Q: What does r2SCAN+rVV10 give for Ti4Ni4In2BiSb in I-4, No. 82?
A: The formation energy per atom is -0.47 eV atom⁻¹.

Task: estimate the r2SCAN meta-GGA result for MoRu5Ga4 in P4/mmm, No. 123.
Answer: formation energy per atom -0.28 eV atom⁻¹

Q: What does HSE06 hybrid DFT give for Fe3CoPdNi in P3m1, No. 156 (remark: doubtful: it includes the strain energy of another functional's geometry)?
A: The formation energy per atom is -0.11 eV atom⁻¹.

In experiments on ZnSnP2 (I-42d), the formation enthalpy is -86.6 kJ/mol.
Q: What does r2SCAN meta-GGA give for chalcopyrite ZnSnP2 in I-42d?
A: The formation energy per atom is -0.27 eV atom⁻¹.

Task: estimate the SG4 result for KScPo2 in P63/mmc, No. 194 (remark: doubtful: it includes the strain energy of another functional's geometry).
Answer: formation energy per atom -0.92 eV atom⁻¹

Task: estimate the r2SCAN meta-GGA result for Mg2BeBN3 in P63/mmc.
Answer: formation energy per atom -0.98 eV atom⁻¹

Q: What does DFT-LDA give for Ga7AlSe8 in P3m1 (remark: doubtful: it includes the strain energy of another functional's geometry)?
A: The formation energy per atom is -0.57 eV atom⁻¹.

Q: What does r2SCAN+D3(BJ) give for C10H10Br4N2Pt in C2/m, No. 12?
A: The formation energy per atom is -0.23 eV atom⁻¹.

Q: What does r2SCAN meta-GGA give for In8ZrRu(BO3)10 in P1?
A: The formation energy per atom is -2.31 eV atom⁻¹.

Q: What does r2SCAN meta-GGA give for BaMg5Bi4 in P-3m1, No. 164?
A: The formation energy per atom is -0.55 eV atom⁻¹.

Task: estimate the HSE06 hybrid DFT result for ScZn2 in Fd-3m (remark: doubtful: it includes the strain energy of another functional's geometry).
Answer: formation energy per atom -0.35 eV atom⁻¹

Task: estimate the r2SCAN meta-GGA result for Ra2EuBiO6 in R-3.
Answer: formation energy per atom -2.42 eV atom⁻¹

Task: estimate the r2SCAN+rVV10 result for KCr5Te6Se2 in C2/m, No. 12.
Answer: formation energy per atom -0.64 eV atom⁻¹

Task: estimate the r2SCAN+rVV10 result for Cd4ZnTe5 in R3m.
Answer: formation energy per atom -0.51 eV atom⁻¹

Task: estimate the r2SCAN meta-GGA result for HfZr2Ni4Sb4 in I-42m, No. 121.
Answer: formation energy per atom -0.71 eV atom⁻¹

Q: What does DFT (PBEsol) give for MoTa2NbC4 in P4/mmm, No. 123?
A: The formation energy per atom is -0.48 eV atom⁻¹.

Q: What does r2SCAN meta-GGA give for Lu2Ni12As7 in P-6, No. 174?
A: The formation energy per atom is -0.53 eV atom⁻¹.

Q: What does r2SCAN meta-GGA give for Ca3C3Cl2 in Cmcm, No. 63?
A: The formation energy per atom is -1.25 eV atom⁻¹.

Task: estimate the r2SCAN meta-GGA result for SrHfP2O8 in P-3, No. 147.
Answer: formation energy per atom -3.14 eV atom⁻¹

Q: What does DFT-LDA give for ScMnPt4 in F-43m (remark: doubtful: it includes the strain energy of another functional's geometry)?
A: The formation energy per atom is -0.40 eV atom⁻¹.

Task: estimate the r2SCAN+rVV10 result for Rb3K2CuSb2 in R-3m, No. 166.
Answer: formation energy per atom -0.49 eV atom⁻¹

Q: What does r2SCAN+U+rVV10 give for Cu2MoO4 in R-3?
A: The formation energy per atom is -1.28 eV atom⁻¹.

Q: What does r2SCAN meta-GGA give for In3VO6 in Ia-3, No. 206?
A: The formation energy per atom is -2.01 eV atom⁻¹.

Q: What does MACE-MPA-0 (machine-learned potential) give for Ca2AgPt3 in R-3m?
A: The formation energy per atom is -0.78 eV atom⁻¹.

Task: estimate the r2SCAN meta-GGA result for Sr2LaRhO6 in P21/c, No. 14.
Answer: formation energy per atom -2.45 eV atom⁻¹

Q: What does r2SCAN meta-GGA give for Zr6Zn4InSn in I4/mmm, No. 139?
A: The formation energy per atom is -0.34 eV atom⁻¹.

Task: estimate the r2SCAN meta-GGA result for Y2AuGa2 in C2/m, No. 12.
Answer: formation energy per atom -0.84 eV atom⁻¹

Q: What does r2SCAN meta-GGA give for BaPt6Sb4 in I-42m, No. 121?
A: The formation energy per atom is -0.50 eV atom⁻¹.

Task: estimate the r2SCAN meta-GGA result for Al2Si in P4/mmm, No. 123.
Answer: formation energy per atom 0.20 eV atom⁻¹

Q: What does r2SCAN meta-GGA give for Mg2Ni3Al9 in C2/c, No. 15?
A: The formation energy per atom is -0.34 eV atom⁻¹.

Q: What does rev-vdW-DF2 give for Ge4SiC3 in P-6m2, No. 187?
A: The formation energy per atom is 1.24 eV atom⁻¹.

Task: estimate the r2SCAN meta-GGA result for CoAl2 in P-62m.
Answer: formation energy per atom -0.35 eV atom⁻¹